Computed values

According to DFT-PBE, C14 CaMg2 has a unit cell volume of 339.2 Å³ and a number of atoms in the cell of 12.
According to DFT-PBEsol, V in Fddd has a volume of the unit cell (8 atoms) of 104.9 Å³ and a volume per atom of 13.11 Å³.
At the LAK level, BaHIO in P6_3mc shows a cell volume of 216.8 Å³ and a number of formula units Z of 2.
According to DFT-r2SCAN, Br2Cu3O4Ra2 in I4/mmm has a conventional cell volume of 486.6 Å³, a number of formula units Z of 2 and a volume per atom of 22.12 Å³.
According to DFT-r2SCAN, Au5BaLa4 in P4/mmm has a unit cell volume (Z = 1) of 278.0 Å³ and a volume per atom of 27.80 Å³.
At the DFT-r2SCAN level, GePtSi in P4/nmm shows a unit cell volume (Z = 2) of 102.1 Å³.
At the DFT-PBE level, BGa2N4Sc in Pm shows a unit-cell volume (Z = 1) of 85.90 Å³ and a volume per atom of 10.74 Å³.
At the DFT-PBEsol level, Ce2Cu2O2STe in Imma shows a conventional cell volume of 547.4 Å³, a number of formula units Z of 4 and a volume per atom of 17.11 Å³.
According to DFT-r2SCAN, Hf4CoAg in P4/mmm (remark: doubtful) has a unit-cell volume of 114.8 Å³, a number of atoms in the cell of 6 and a volume per atom of 19.13 Å³.
At the PBE+U level, MgMn7O12 in R-3 shows a conventional cell volume (hexagonal axes, 60 atoms) of 622.8 Å³.
According to DFT-r2SCAN, Co6GaMn5 in Cmmm has a volume of the conventional unit cell of 274.3 Å³, a number of formula units Z of 2 and a volume per atom of 11.43 Å³.
According to DFT-r2SCAN, GeHfSn2Zr5 in Amm2 has a volume of the conventional unit cell (Z = 2) of 394.2 Å³.
According to DFT-r2SCAN, montroydite (HgO) in Pnma has a unit cell volume (Z = 4) of 133.5 Å³.
At the PET-OMat-S (machine-learned potential) level, Ge7S2Se2Te3 in R-3m shows a unit cell volume (hexagonal axes, 42 atoms) of 997.9 Å³.
At the r2SCAN+rVV10 level, HgMg4S5 in C2/m shows a unit cell volume (20 atoms) of 376.4 Å³ and a volume per atom of 18.82 Å³.
At the DFT-r2SCAN level, AgOY in P4/nmm shows a volume of the unit cell of 110.5 Å³ and a number of atoms in the cell of 6.
At the PET-OMat-S (machine-learned potential) level, PbTh in P4/mmm shows a unit cell volume (2 atoms) of 60.68 Å³.
At the DFT-r2SCAN level, BiGa3In3P5 in Cm shows a unit cell volume (24 atoms) of 592.3 Å³.
According to DFT-r2SCAN, CrTa3 in P4/mmm (remark: doubtful: a missing or small moment may come from starting with too little spin, or none) has a volume of the conventional unit cell (Z = 1) of 65.82 Å³.
According to SevenNet-0 (machine-learned potential), wolframite-type NiMoO4 in P2/c has a unit cell volume of 133.9 Å³ and a number of formula units Z of 2.
At the DFT-r2SCAN level, FeZn3 in I4/mmm shows a unit cell volume of 105.9 Å³, a number of formula units Z of 2 and a volume per atom of 13.24 Å³.
According to r2SCAN+rVV10, MgSr4Te5 in R-3m has a unit cell volume (hexagonal axes) of 1041 Å³ and a number of formula units Z of 3.
At the DFT (LDA) level, BiGeSbTe4 in R3m shows a unit cell volume (hexagonal axes) of 621.5 Å³, a number of atoms in the cell of 21 and a volume per atom of 29.59 Å³.
At the r2SCAN+rVV10 level, AlTe in C2/m shows a unit cell volume (16 atoms) of 510.2 Å³.
At the DFT-r2SCAN level, MoScTc7Zr3 in P3m1 shows a volume of the conventional unit cell (Z = 1) of 205.4 Å³ and a volume per atom of 17.12 Å³.
At the DFT-r2SCAN level, Ba2Y2O5 in C2/m shows a cell volume (Z = 2) of 313.0 Å³.
At the DFT-PBEsol level, As2In3NaS2 in P-4m2 shows a cell volume V of 219.6 Å³ and a number of atoms in the cell of 8.
According to rSCAN, CsTe2Y in P-3m1 has a volume of the unit cell (Z = 1) of 160.4 Å³.
At the DFT-PBEsol level, Fe2GeMn in F-43m shows a volume of the unit cell of 177.6 Å³, a number of atoms in the cell of 16 and a volume per atom of 11.10 Å³.
At the DFT-PBEsol level, Pd2PoTe in P-6m2 shows a unit cell volume (Z = 1) of 87.56 Å³ and a volume per atom of 21.89 Å³.
At the DFT-r2SCAN level, S2Ta3 in Aem2 shows a unit-cell volume of 733.2 Å³ and a number of formula units Z of 8.
At the PET-OMAD-S (machine-learned potential) level, Ti2VC3 in Immm shows a cell volume of 113.7 Å³, a number of formula units Z of 2 and a volume per atom of 9.472 Å³.